Cd₃Tl₂Te₄ (Ibam) | DFT (PBE) | enthalpy of formation: -0.35 eV per atom
CdMg₃S₄ (P-43m) | DFT (r2SCAN) | enthalpy of formation: -1.44 eV per atom
TlAu₃Si (Amm2) | DFT (r2SCAN) | enthalpy of formation: -0.08 eV per atom
Sc3GaN (Pm-3m) | DFT (r2SCAN) | enthalpy of formation: -1.29 eV per atom
GeSi (P-6m2) | DFT (r2SCAN) | enthalpy of formation: 0.02 eV per atom
TaBr₂F₂ (Cmce) | r2SCAN+rVV10 | enthalpy of formation: -2.04 eV per atom
Ba3In2O4S2 (Amm2) | r2SCAN+rVV10 | enthalpy of formation: -2.18 eV per atom
cubic perovskite rubidium lead fluoride | r2SCAN+rVV10 | enthalpy of formation: -2.65 eV per atom
Mo2S (P4/nmm) | r2SCAN+rVV10 | enthalpy of formation: -0.25 eV per atom
CuLaSi (P6₃/mmc) | DFT (PBE) (remark: doubtful: it includes the strain energy of another functional's geometry) | enthalpy of formation: -0.61 eV per atom
Pt₂K₃RbC₄ (P6₃mc) | DFT (r2SCAN) | enthalpy of formation: -0.14 eV per atom
BiSbSeTe₂ (R3m) | SevenNet-0+D3(BJ) (machine-learned potential) | enthalpy of formation: -0.23 eV per atom